First-principles data

Task: estimate the DFT (r2SCAN) result for BiNaSeTe (space group R3m, rhombohedral).
Answer: volume of the conventional unit cell (hexagonal axes) 357.9 Å³, number of atoms in the cell 12 and volume per atom 29.82 Å³